| Crystal | Space group | System | Theory | net cell magnetic moment change ΔM for one added H atom [μB] |
|---|---|---|---|---|
| NaTl9Te6 | I4/m | interstitial H | DFT-r2SCAN | 0.00 |